Formula	Space group	Method	Formation energy [eV/atom]
Sc2Ti2O7	C2/m, no. 12	hybrid DFT (HSE06)	-3.46
Cu2MgSiTeSe3	Cm, no. 8	DFT (r2SCAN)	-0.55